DFT results

Formula  Space group  Theory  Result
Mo<sub>2</sub>NiAl<sub>2</sub>B<sub>2</sub>  Cmmm  PBEsol, quasi-harmonic to first order, at constant pressure, with the electrons' part, if any  isobaric heat capacity C<sub>p</sub> at 300 K (PBEsol) 142.1 J/(mol K)
TlVI4  P-1  a learned potential, harmonic, on a structure that the potential relaxed and DFT didn't  upper edge divided by lower edge of the lowest-frequency gap in the phonon spectrum computed with a machine-learning force field (1 without a gap) 1.07; vibrational zero-point energy calculated with a machine learning force field 16.8 meV per atom; harmonic lattice entropy at 298 K from ML force field phonons 312.6 J/(mol K)